{"formula": "LiLa2MoO6", "sg": "P21/c", "xc": "r²SCAN+U", "unit-cell volume (20 atoms) [Å³]": 252.4}
{"formula": "LiNbO2S", "sg": "Cc", "xc": "DFT (PBEsol)", "unit-cell volume (Z = 4) [Å³]": 264.1, "volume per atom [Å³]": 13.21}
{"formula": "Li3NiCo2O6", "sg": "C2/m", "xc": "r²SCAN+U", "unit-cell volume [Å³]": 193.9, "number of atoms in the cell": 24, "volume per atom [Å³]": 8.080}
{"formula": "Sn2GeSi7", "sg": "Imm2", "xc": "rev-vdW-DF2", "unit-cell volume [Å³]": 469.9, "number of formula units Z": 2, "volume per atom [Å³]": 23.49}
{"formula": "InGa5Sb4As2", "sg": "P1", "xc": "r2SCAN meta-GGA", "unit-cell volume (12 atoms) [Å³]": 332.0, "volume per atom [Å³]": 27.67}
{"formula": "Rb3TaSe4", "sg": "I-43m", "xc": "PET-OMat-S (machine-learned potential)", "unit-cell volume [Å³]": 607.5, "number of atoms in the cell": 16, "volume per atom [Å³]": 37.97}
{"formula": "InGa3BP5", "sg": "R3m", "xc": "MACE-MPA-0 (machine-learned potential)", "unit-cell volume (hexagonal axes) [Å³]": 603.1, "number of formula units Z": 3}
{"formula": "InAl3Sb4", "sg": "P-43m", "xc": "r2SCAN meta-GGA", "unit-cell volume (8 atoms) [Å³]": 246.7}
{"formula": "Li2VSe2", "sg": "Fmm2", "xc": "SevenNet-l3i5 (machine-learned potential)", "unit-cell volume (Z = 8) [Å³]": 823.5}
{"formula": "Ti4Co3NiSi4", "sg": "Pm", "xc": "DFT (PBEsol)", "unit-cell volume [Å³]": 152.1, "number of formula units Z": 1}
{"formula": "Li7VN4", "sg": "P-43m", "xc": "r2SCAN meta-GGA", "unit-cell volume (Z = 1) [Å³]": 109.6}
{"formula": "LaMn6Sn4Ge2", "sg": "P6/mmm", "xc": "DFT (PBEsol)", "unit-cell volume (13 atoms) [Å³]": 212.3}
{"formula": "CdLa2MnO6", "sg": "R-3", "xc": "r2SCAN meta-GGA", "unit-cell volume (hexagonal axes, 30 atoms) [Å³]": 387.1}
{"formula": "CrMn2Fe", "sg": "Fm-3m", "xc": "DFT (PBEsol)", "remark": "doubtful", "unit-cell volume [Å³]": 173.1, "number of formula units Z": 4}
{"formula": "YPt2B", "sg": "P6222", "xc": "r2SCAN meta-GGA", "unit-cell volume (12 atoms) [Å³]": 195.4, "volume per atom [Å³]": 16.28}
{"formula": "ZnSb2S", "sg": "R3m", "xc": "r²SCAN+D3(BJ)", "unit-cell volume (hexagonal axes, Z = 3) [Å³]": 328.2}
{"formula": "rock-salt NaBr", "sg": "Fm-3m", "xc": "PBEsol+D3", "unit-cell volume [Å³]": 202.8, "number of atoms in the cell": 8, "volume per atom [Å³]": 25.36}
{"formula": "Be2SiON2", "sg": "P63mc", "xc": "r2SCAN meta-GGA", "unit-cell volume (36 atoms) [Å³]": 284.8}
{"formula": "MgZnIn4Ge2P8", "sg": "P-42m", "xc": "r2SCAN meta-GGA", "unit-cell volume [Å³]": 373.1, "number of formula units Z": 1}
{"formula": "trirutile-type MgBi2O6", "xc": "r2SCAN meta-GGA", "unit-cell volume [Å³]": 228.9, "number of atoms in the cell": 18}
{"formula": "V6Ge2Si", "sg": "P-62m", "xc": "r2SCAN meta-GGA", "unit-cell volume [Å³]": 126.0, "number of formula units Z": 1}
{"formula": "Sc5Co4Sn", "sg": "P4/mmm", "xc": "DFT (PBEsol)", "unit-cell volume [Å³]": 160.2, "number of atoms in the cell": 10}
{"formula": "HgZnTe2", "sg": "P3m1", "xc": "PET-MAD-S 1.6 (machine-learned potential)", "unit-cell volume [Å³]": 127.6, "number of formula units Z": 1}
{"formula": "InGa2Al3As6", "sg": "Cm", "xc": "DFT (PBEsol)", "unit-cell volume [Å³]": 570.5, "number of formula units Z": 2, "volume per atom [Å³]": 23.77}